Simulation summary

formula & space group & system & theory & remark & substitution energy [eV] \\
\hline
Ge7Si & Pm & Al substituting for Ge (site 7 of 7), 1 in 28 & PBEsol & - & 0.33 \\
tetragonal Ca$_4$Sn$_2$N & I4$_1$/amd, tetragonal & P substituting for N ($\mathrm{P_{N}}$), substitution level 1/4 & mBEEF & doubtful: it includes the strain energy of another functional's geometry & 0.58 \\
Bi2Si3O9 & P63/m & H substituting for O (next to 2 Si), 1 in 18 & HSE06 & doubtful: it includes the strain energy of another functional's geometry & 7.23 \\
rhombohedral CaNiO$_3$ & R$\bar{3}$c, rhombohedral & Na substituting for Ca ($\mathrm{Na_{Ca}}$), substitution level 1/8 & LDA & doubtful: it includes the strain energy of another functional's geometry & 4.67 \\
triclinic ordered PbS$_{0.125}$Te$_{0.875}$ & P$\bar{1}$, triclinic & Sn substituting for Pb ($\mathrm{Sn_{Pb}}$) (site 2 of 4), substitution level 1/16 & r2SCAN+rVV10 & - & 0.43 \\
rhombohedral Sc$_2$FeCo$_3$ & R$\bar{3}$m, rhombohedral & Ni substituting for Fe ($\mathrm{Ni_{Fe}}$), substitution level 1/4 & r2SCAN & - & 0.01 \\
monoclinic CoNi$_7$Si$_2$Ge$_2$ & Pm, monoclinic & Al substituting for Si ($\mathrm{Al_{Si}}$) (next to 10 Ni), substitution level 1/4 & r2SCAN & - & 0.02 \\
D0a NbPt$_3$ & - & Pd substituting for Pt ($\mathrm{Pd_{Pt}}$) (site 2 of 2), substitution level 1/24 & r2SCAN+SOC & doubtful: it includes the strain energy of another functional's geometry & 0.24 \\